First-principles data

DFT (r2SCAN) run on inverse spinel copper(II) gallate (No. 74) finished: bulk/shear modulus ratio = 2.46, speed of sound (longitudinal) = 7.03 km s⁻¹, shear wave velocity = 3.61 km s⁻¹, Debye velocity = 4.04 km s⁻¹, Debye temperature = 555 K, minimum lattice thermal conductivity = 1.7 W/(m K)